ReTiS₂Te₂ in P6̄m2, at 1 GPa by rev-vdW-DF2 → average DOS within approximately ±0.2 eV of the Fermi level 0.919 states/eV per atom
NbSiC in P4/nmm by r²SCAN+SOC → average DOS within approximately ±0.2 eV of the Fermi level 0.442 states/eV per atom
AlNaSi in P4/nmm, at 2 GPa by WC → average DOS within approximately ±0.2 eV of the Fermi level 0.145 states/eV per atom
IrO2 in P42/mnm, +1.6% biaxial strain in the (001) plane by DFT-LDA → average DOS within approximately ±0.2 eV of the Fermi level 0.491 states/eV per atom, E_strained − E_unstrained 8.286 meV/atom, avg. in-plane stress (+ = tension) 7.735 GPa